At the DFT (r2SCAN) level, Ba2CuF6 [Cmce] shows an elastic stiffness C11 of 87.8 GPa, an elastic stiffness C12 of 50.4 GPa, an elastic stiffness C13 of 45.4 GPa, an elastic stiffness C22 of 92.4 GPa, an elastic stiffness C23 of 45.0 GPa and an elastic stiffness C33 of 66.3 GPa.